Calculated properties

r²SCAN run on Ca1 Ni4 S8 (space group R-3m) (remark: not the ground state) finished: net magnetic moment = 1.91 μB per formula unit
r²SCAN run on Mg3 Ni1 (space group P4₂/mnm) finished: net magnetic moment = 0.00 μB per formula unit
r²SCAN run on Fe2Zn2C (space group P-3m1) finished: total spin moment per formula unit = 3.18 μB
HSE run on rock-salt CrN (space group Fm-3m) (remark: not the ground state) finished: net magnetic moment = 2.98 μB per formula unit
GGA-PBE run on Au8 Mn6 Zn15 (space group Fm-3m) (remark: another spin order may be lower) finished: total magnetic moment = 21.78 μB per formula unit
GGA-PBE run on Ag3 Co2 Cu1 (space group P2/m) (remark: another spin order may be lower) finished: total magnetic moment = 3.38 μB/formula unit
HSE run on langasite-type La₃Ga₅SnO₁₄ finished: total magnetic moment = 0.00 μB/formula unit
r²SCAN run on Al4 Rh1 Sr1 (space group P4/nbm) finished: total spin moment = 0.00 μB/formula unit
OFR2 run on Co1 Ir1 Nb2 Ni8 (space group P-4m2) (remark: another spin order may be lower) finished: net moment = 3.51 μB/formula unit
r²SCAN run on ScFe4P2 (space group P42/mnm) finished: net magnetic moment = 9.99 μB/formula unit
r²SCAN run on Br3 Li1 Sn1 (space group R3c) finished: total magnetic moment per formula unit = 0.00 μB
GGA-PBE run on tetragonal Cr₅Si₃ finished: magnetic moment = 0.00 μB/formula unit